When CuSiO3·H2O (R-3) is calculated with r2SCAN+D3 (remark: in its own antiferromagnetic order), the total spin moment is 0.00 μB per formula unit. When CaLa3Co (C2/m) is calculated with r²SCAN, the total spin moment is 0.2 μB per formula unit. We ran r²SCAN on Y3Co4 (C2/m) and found that its total spin moment is 0.00 μB per formula unit. We ran rVV10 on UCu2Si2 (I4/mmm) and found that its total spin moment is 0.00 μB per formula unit. When CrVO3 (R3c) is calculated with GGA-PBEsol (remark: doubtful: two programs disagree under PBEsol; other calculations of this phase find no net moment), the total spin moment is 5.0 μB per formula unit. When KCoS2 (I-4m2) is calculated with r2SCAN+rVV10, the total spin moment is 0.1 μB per formula unit. We ran GGA-PBEsol on MnCo2NiB4 (Pm) (remark: another spin order may be lower) and found that its total spin moment is 0.9 μB per formula unit. We ran r2SCAN+rVV10 on MnZnSn2O6 (R3) (remark: other calculations of this phase find no net moment) and found that its total spin moment is 5.0 μB per formula unit. When Sc2ZrO4F2 (Pbca) is calculated with r2SCAN+rVV10, the total spin moment is 0.00 μB per formula unit. When CePdH4 (Cmcm) is calculated with r²SCAN, the total spin moment is 0.00 μB per formula unit. We ran HSE06 on Mn5Fe2Ni3 (Cmmm) (remark: another spin order may be lower) and found that its total spin moment is 21.0 μB per formula unit. When Ti3Ir3Al2 (R3m) is calculated with r²SCAN, the total spin moment is 0.00 μB per formula unit.